First-principles data

With GGA-PBEsol, we obtain for ordered Sc0.6In0.4N [Immm] a computed lowest direct bandgap of 1.062 eV. With GW (G0W0@PBE), we obtain for rock-salt BaSe [Fm-3m] (3 GPa) a computed lowest direct bandgap of 3.096 eV. In the lab, BaSe (NaCl type, Fm-3m) at ambient pressure shows a smallest direct gap of 3.66 eV (single crystal, 2 K, direct gap at X point).